Computed values

Crystal & Symmetry & Theory & Result \\
\hline
molybdenum(110)/tugarinovite-structured molybdenum dioxide (010) interface & - & r²SCAN+rVV10 & work of separation W$_{sep}$ 3.25 J/m²; work of adhesion W$_{ad}$ (at most 2γ_metal) 3.25 J/m²; contact angle 92 degrees; interfacial separation 1.38 Å \\
MgHg3S4 & P-4m2 & PBEsol & theoretical minimum direct band gap 0.189 eV \\